Simulation summary

r²SCAN+U gives MgV2Si4O10(OH)F in P-1, #2 a magnetic moment of 0.00 μB/formula unit.